According to r2SCAN+rVV10, Ba(OH)2·3H2O (space group Pnma) has an RMS atomic displacement (Ba, a axis, 298 K) of 0.106 Å, a root-mean-square displacement of barium atoms along b at 298 K of 0.116 Å, an rms displacement of Ba along c at 298 K of 0.106 Å, an RMS atomic displacement (O, a axis, 298 K) of 0.136 Å, a root-mean-square displacement of oxygen atoms along b at 298 K of 0.133 Å and an rms displacement of O along c at 298 K of 0.138 Å. According to r2SCAN+rVV10, BaOSnTe (space group Pnma) has an RMS atomic displacement (O, a axis, 298 K) of 0.118 Å, a root-mean-square displacement of oxygen atoms along b at 298 K of 0.106 Å, an rms displacement of O along c at 298 K of 0.103 Å, an RMS atomic displacement (Te, a axis, 298 K) of 0.126 Å, a root-mean-square displacement of tellurium atoms along b at 298 K of 0.101 Å and an rms displacement of Te along c at 298 K of 0.110 Å. At the r2SCAN+rVV10 level, CaI2·2H2O (space group C2/m) shows an RMS atomic displacement (Ca, a axis, 298 K) of 0.174 Å, a root-mean-square displacement of calcium atoms along b at 298 K of 0.184 Å, an rms displacement of Ca along c at 298 K of 0.158 Å, an RMS atomic displacement (O, a axis, 298 K) of 0.262 Å, a root-mean-square displacement of oxygen atoms along b at 298 K of 0.185 Å and an rms displacement of O along c at 298 K of 0.264 Å. According to r2SCAN+rVV10, minyulite (KAl2(PO4)2(OH)·4H2O) has an RMS atomic displacement (K, a axis, 298 K) of 0.096 Å, a root-mean-square displacement of potassium atoms along b at 298 K of 0.138 Å, an rms displacement of K along c at 298 K of 0.145 Å, an RMS atomic displacement (Al, a axis, 298 K) of 0.070 Å, a root-mean-square displacement of aluminum atoms along b at 298 K of 0.072 Å and an rms displacement of Al along c at 298 K of 0.080 Å. According to r2SCAN+rVV10, Ba2CaAg2S4 (space group C2/m) has an RMS atomic displacement (Ca, a axis, 298 K) of 0.109 Å, a root-mean-square displacement of calcium atoms along b at 298 K of 0.097 Å, an rms displacement of Ca along c at 298 K of 0.091 Å, an RMS atomic displacement (S, a axis, 298 K) of 0.101 Å, a root-mean-square displacement of sulfur atoms along b at 298 K of 0.099 Å and an rms displacement of S along c at 298 K of 0.099 Å. According to r2SCAN, olivine GeMg2O4 has an RMS atomic displacement (Mg, a axis, 298 K) of 0.077 Å, a root-mean-square displacement of magnesium atoms along b at 298 K of 0.074 Å, an rms displacement of Mg along c at 298 K of 0.072 Å, an RMS atomic displacement (Ge, a axis, 298 K) of 0.066 Å, a root-mean-square displacement of germanium atoms along b at 298 K of 0.066 Å and an rms displacement of Ge along c at 298 K of 0.053 Å. According to r2SCAN+rVV10, Cl2CsO3SeY (space group P21/c) has an RMS atomic displacement (Se, a axis, 298 K) of 0.089 Å, a root-mean-square displacement of selenium atoms along b at 298 K of 0.114 Å, an rms displacement of Se along c at 298 K of 0.135 Å, an RMS atomic displacement (Cl, a axis, 298 K) of 0.167 Å, a root-mean-square displacement of chlorine atoms along b at 298 K of 0.226 Å and an rms displacement of Cl along c at 298 K of 0.153 Å. At the r2SCAN+rVV10 level, the calcium tin telluride CaSn4Te5 (space group Immm) shows an RMS atomic displacement (Ca, a axis, 298 K) of 0.109 Å, a root-mean-square displacement of calcium atoms along b at 298 K of 0.115 Å, an rms displacement of Ca along c at 298 K of 0.113 Å, an RMS atomic displacement (Sn, a axis, 298 K) of 0.131 Å, a root-mean-square displacement of tin atoms along b at 298 K of 0.143 Å and an rms displacement of Sn along c at 298 K of 0.130 Å. According to r2SCAN+rVV10, CdMgSeTe (space group R3m) has an rms displacement of Mg along c at 298 K of 0.137 Å, an rms thermal displacement of Mg atoms normal to the c axis at 298 K of 0.134 Å, an rms displacement of Cd along c at 298 K of 0.147 Å, an rms thermal displacement of Cd atoms normal to the c axis at 298 K of 0.156 Å, an rms displacement of Te along c at 298 K of 0.126 Å and an rms thermal displacement of Te atoms normal to the c axis at 298 K of 0.139 Å. According to r2SCAN, the copper manganese chromium selenide Cu2MnCr3Se8 (space group R-3m) has an rms displacement of Cu along c at 298 K of 0.097 Å, an rms thermal displacement of Cu atoms normal to the c axis at 298 K of 0.102 Å, an rms displacement of Mn along c at 298 K of 0.085 Å, an rms thermal displacement of Mn atoms normal to the c axis at 298 K of 0.086 Å, an rms displacement of Cr along c at 298 K of 0.086 Å and an rms thermal displacement of Cr atoms normal to the c axis at 298 K of 0.085 Å. According to r2SCAN, BaSi2B2O8 (space group Pnma) has an RMS atomic displacement (Ba, a axis, 298 K) of 0.091 Å, a root-mean-square displacement of barium atoms along b at 298 K of 0.076 Å, an rms displacement of Ba along c at 298 K of 0.081 Å, an RMS atomic displacement (Si, a axis, 298 K) of 0.065 Å, a root-mean-square displacement of silicon atoms along b at 298 K of 0.059 Å and an rms displacement of Si along c at 298 K of 0.058 Å. At the r2SCAN level, BiMoO8PRb2 (space group Ibca) shows an RMS atomic displacement (Rb, a axis, 298 K) of 0.143 Å, a root-mean-square displacement of rubidium atoms along b at 298 K of 0.170 Å, an rms displacement of Rb along c at 298 K of 0.127 Å, an RMS atomic displacement (Bi, a axis, 298 K) of 0.087 Å, a root-mean-square displacement of bismuth atoms along b at 298 K of 0.084 Å and an rms displacement of Bi along c at 298 K of 0.105 Å. At the r2SCAN level, B4O8Te (space group C2/c) shows an RMS atomic displacement (B, a axis, 298 K) of 0.063 Å, a root-mean-square displacement of boron atoms along b at 298 K of 0.058 Å, an rms displacement of B along c at 298 K of 0.064 Å, an RMS atomic displacement (Te, a axis, 298 K) of 0.084 Å, a root-mean-square displacement of tellurium atoms along b at 298 K of 0.060 Å and an rms displacement of Te along c at 298 K of 0.074 Å. According to r2SCAN+U, the titanium vanadium oxide Ti2VO4 (space group Fdd2) has an RMS atomic displacement (O, a axis, 298 K) of 0.073 Å, a root-mean-square displacement of oxygen atoms along b at 298 K of 0.073 Å and an rms displacement of O along c at 298 K of 0.067 Å. According to r2SCAN, CsLiO4Se (space group P31c) has an rms displacement of Cs along c at 298 K of 0.135 Å, an rms thermal displacement of Cs atoms normal to the c axis at 298 K of 0.145 Å, an rms displacement of Li along c at 298 K of 0.133 Å, an rms thermal displacement of Li atoms normal to the c axis at 298 K of 0.138 Å, an rms displacement of Se along c at 298 K of 0.099 Å and an rms thermal displacement of Se atoms normal to the c axis at 298 K of 0.111 Å. According to r2SCAN, the yttrium molybdenum boride YMoB4 (space group Pbam) has an RMS atomic displacement (B, a axis, 298 K) of 0.059 Å, a root-mean-square displacement of boron atoms along b at 298 K of 0.058 Å and an rms displacement of B along c at 298 K of 0.064 Å. At the r2SCAN level, Li2O7P2Pd (space group Imma) shows an RMS atomic displacement (P, a axis, 298 K) of 0.106 Å, a root-mean-square displacement of phosphorus atoms along b at 298 K of 0.078 Å, an rms displacement of P along c at 298 K of 0.103 Å, an RMS atomic displacement (O, a axis, 298 K) of 0.123 Å, a root-mean-square displacement of oxygen atoms along b at 298 K of 0.093 Å and an rms displacement of O along c at 298 K of 0.121 Å. At the r2SCAN+U level, the calcium iron oxide CaFe4O6 (space group Cmcm) shows an RMS atomic displacement (O, a axis, 298 K) of 0.076 Å, a root-mean-square displacement of oxygen atoms along b at 298 K of 0.078 Å and an rms displacement of O along c at 298 K of 0.078 Å. At the r2SCAN level, the magnesium cobalt germanide MgCoGe (space group P4/nmm) shows an rms displacement of Mg along c at 298 K of 0.087 Å, an rms thermal displacement of Mg atoms normal to the c axis at 298 K of 0.091 Å, an rms displacement of Co along c at 298 K of 0.078 Å, an rms thermal displacement of Co atoms normal to the c axis at 298 K of 0.069 Å, an rms displacement of Ge along c at 298 K of 0.082 Å and an rms thermal displacement of Ge atoms normal to the c axis at 298 K of 0.071 Å. At the r2SCAN+rVV10 level, Ho6RhBi2 (space group P-62m) shows an rms displacement of Ho along c at 298 K of 0.107 Å, an rms thermal displacement of Ho atoms normal to the c axis at 298 K of 0.094 Å, an rms displacement of Rh along c at 298 K of 0.086 Å, an rms thermal displacement of Rh atoms normal to the c axis at 298 K of 0.172 Å, an rms displacement of Bi along c at 298 K of 0.090 Å and an rms thermal displacement of Bi atoms normal to the c axis at 298 K of 0.086 Å. According to r2SCAN, BaBiO2I (space group Cmcm) has an RMS atomic displacement (Ba, a axis, 298 K) of 0.100 Å, a root-mean-square displacement of barium atoms along b at 298 K of 0.113 Å, an rms displacement of Ba along c at 298 K of 0.099 Å, an RMS atomic displacement (Bi, a axis, 298 K) of 0.100 Å, a root-mean-square displacement of bismuth atoms along b at 298 K of 0.105 Å and an rms displacement of Bi along c at 298 K of 0.085 Å. According to r2SCAN, F2O3SeZn2 (space group Pnma) has an RMS atomic displacement (Zn, a axis, 298 K) of 0.084 Å, a root-mean-square displacement of zinc atoms along b at 298 K of 0.086 Å, an rms displacement of Zn along c at 298 K of 0.086 Å, an RMS atomic displacement (Se, a axis, 298 K) of 0.080 Å, a root-mean-square displacement of selenium atoms along b at 298 K of 0.071 Å and an rms displacement of Se along c at 298 K of 0.080 Å. According to r2SCAN, BaCu2F2S2Sr (space group P4mm) has an rms displacement of S along c at 298 K of 0.103 Å, an rms thermal displacement of S atoms normal to the c axis at 298 K of 0.096 Å, an rms displacement of F along c at 298 K of 0.107 Å and an rms thermal displacement of F atoms normal to the c axis at 298 K of 0.099 Å. According to r2SCAN, KTb2CuS4 (space group Cmcm) has an RMS atomic displacement (K, a axis, 298 K) of 0.113 Å, a root-mean-square displacement of potassium atoms along b at 298 K of 0.113 Å, an rms displacement of K along c at 298 K of 0.162 Å, an RMS atomic displacement (Tb, a axis, 298 K) of 0.078 Å, a root-mean-square displacement of terbium atoms along b at 298 K of 0.087 Å and an rms displacement of Tb along c at 298 K of 0.085 Å. According to r2SCAN+rVV10, the calcium copper manganese telluride CaCuMnTe3 (space group P21/m) has an RMS atomic displacement (Mn, a axis, 298 K) of 0.134 Å, a root-mean-square displacement of manganese atoms along b at 298 K of 0.112 Å, an rms displacement of Mn along c at 298 K of 0.137 Å, an RMS atomic displacement (Te, a axis, 298 K) of 0.129 Å, a root-mean-square displacement of tellurium atoms along b at 298 K of 0.111 Å and an rms displacement of Te along c at 298 K of 0.116 Å. According to r2SCAN, Y2O(CN2)2 (space group C2/c) has an RMS atomic displacement (Y, a axis, 298 K) of 0.071 Å, a root-mean-square displacement of yttrium atoms along b at 298 K of 0.071 Å, an rms displacement of Y along c at 298 K of 0.068 Å, an RMS atomic displacement (C, a axis, 298 K) of 0.078 Å, a root-mean-square displacement of carbon atoms along b at 298 K of 0.079 Å and an rms displacement of C along c at 298 K of 0.079 Å. According to r2SCAN, Ba2ZnGe2OS6 (space group P-421m) has an rms displacement of Ba along c at 298 K of 0.115 Å, an rms thermal displacement of Ba atoms normal to the c axis at 298 K of 0.109 Å, an rms displacement of Zn along c at 298 K of 0.111 Å, an rms thermal displacement of Zn atoms normal to the c axis at 298 K of 0.108 Å, an rms displacement of Ge along c at 298 K of 0.092 Å and an rms thermal displacement of Ge atoms normal to the c axis at 298 K of 0.093 Å. At the r2SCAN level, CaMg2P2 (space group P-3m1) shows an rms displacement of Ca along c at 298 K of 0.091 Å, an rms thermal displacement of Ca atoms normal to the c axis at 298 K of 0.095 Å, an rms displacement of Mg along c at 298 K of 0.092 Å, an rms thermal displacement of Mg atoms normal to the c axis at 298 K of 0.090 Å, an rms displacement of P along c at 298 K of 0.084 Å and an rms thermal displacement of P atoms normal to the c axis at 298 K of 0.081 Å. At the r2SCAN+rVV10 level, TbH2Br (space group R-3m) shows an rms displacement of Tb along c at 298 K of 0.092 Å, an rms thermal displacement of Tb atoms normal to the c axis at 298 K of 0.073 Å, an rms displacement of H along c at 298 K of 0.167 Å, an rms thermal displacement of H atoms normal to the c axis at 298 K of 0.142 Å, an rms displacement of Br along c at 298 K of 0.096 Å and an rms thermal displacement of Br atoms normal to the c axis at 298 K of 0.099 Å. According to r2SCAN+rVV10, CsHBrCl (space group Ima2) has an RMS atomic displacement (Cs, a axis, 298 K) of 0.184 Å, a root-mean-square displacement of cesium atoms along b at 298 K of 0.218 Å, an rms displacement of Cs along c at 298 K of 0.224 Å, an RMS atomic displacement (H, a axis, 298 K) of 0.248 Å, a root-mean-square displacement of hydrogen atoms along b at 298 K of 0.235 Å and an rms displacement of H along c at 298 K of 0.248 Å. At the r2SCAN+rVV10 level, Na2Ca3Br8 (space group C2/m) shows an RMS atomic displacement (Na, a axis, 298 K) of 0.197 Å, a root-mean-square displacement of sodium atoms along b at 298 K of 0.179 Å, an rms displacement of Na along c at 298 K of 0.223 Å, an RMS atomic displacement (Ca, a axis, 298 K) of 0.180 Å, a root-mean-square displacement of calcium atoms along b at 298 K of 0.157 Å and an rms displacement of Ca along c at 298 K of 0.152 Å. According to r2SCAN, Ca2GeO4 (space group P21/c) has an RMS atomic displacement (Ca, a axis, 298 K) of 0.092 Å, a root-mean-square displacement of calcium atoms along b at 298 K of 0.084 Å, an rms displacement of Ca along c at 298 K of 0.090 Å, an RMS atomic displacement (Ge, a axis, 298 K) of 0.070 Å, a root-mean-square displacement of germanium atoms along b at 298 K of 0.065 Å and an rms displacement of Ge along c at 298 K of 0.075 Å.